Al2PAs (P-4m2) | DFT-PBEsol | unit cell volume 86.61 Å³ | number of formula units Z 1 | volume per atom 21.65 Å³
Ti5Si (Cmmm, orthorhombic) | PET-OMAD-S (machine-learned potential) | unit cell volume 187.1 Å³ | number of formula units Z 2
InAg3 (Pmmn, orthorhombic) | DFT-PBEsol | unit cell volume (8 atoms) 141.7 Å³
CoZn3Hg8Te12 (P1, triclinic) | r²SCAN+rVV10 | unit cell volume 769.4 Å³ | number of atoms in the cell 24 | volume per atom 32.06 Å³